crystal & space group & functional & conduction-band effective mass parallel to the ab plane [mₑ] & effective mass of electrons along the crystallographic c axis [mₑ] \\
\hline
ZnMnTi2O6 & R3 & r2SCAN+U & 3.9 & 10 \\